Computed values

At the r2SCAN+rVV10 level, ZrOTe [P4/nmm, No. 129] (remark: without LO-TO splitting) shows an ω_max(Γ) of 552 1/cm.
According to r2SCAN+rVV10, fcc Al(110) on trigonal BaZnO2(01-12) (remark: this method failed a lab check: work of separation) has an interfacial work of separation of 1.76 J m⁻².
At the DFT (r2SCAN) level, Tl3PuF7 [Cm] shows a magnitude of the Pu spin magnetic moment with spin-orbit coupling of 3.33 μ_B and a net spin moment μS from a spin-orbit calculation of 3.84 μB per formula unit.
According to DFT (r2SCAN), cubic perovskite NaMgF3 has a mean Na Bader volume of 9.5 Å^3, a mean Mg Bader volume of 4.2 Å^3 and a mean F Bader volume of 15.0 Å^3.